| compound | symmetry | method | remark | net magnetisation per formula unit [μ_B] |
|---|---|---|---|---|
| tetragonal LiNb₈O₁₀ | I4₁/amd | r²SCANh | - | 0.00 |
| hexagonal TiVAlB₆ | P6̄m2 | DFT-PBE | - | 0.00 |
| FePtAs | P-62m | DFT-PBE | another spin order may be lower | 2.77 |
| rhombohedral Mg₈Mn₃O₁₁ | R3̄m | r²SCAN+U | - | 0.00 |
| trigonal Al₃₅NbN₃₆ | P3m1 | DFT (r2SCAN) | the magnetic order is undecided | 2.00 |
| monoclinic Co₃Au₃HgSn₄ | C2/m | DFT (r2SCAN) | the magnetic order is undecided | 0.00 |
| rhombohedral LaHfN₂ | R3̄m | DFT (r2SCAN) | - | 0.00 |
| Li2Mg5Hf10N16 | R-3m | DFT (r2SCAN) | - | 0.00 |